Calculated properties

Q: What does r2SCAN give for BaAu9Sb2 in R-3m, #166?
A: The interband ε2 (0.5 eV) is 77, the interband ε2 (0.75 eV) is 53, the interband ε2 (1 eV) is 36, the interband ε2 (1.25 eV) is 29, the interband ε2 (1.5 eV) is 25 and the interband ε2 (2 eV) is 17.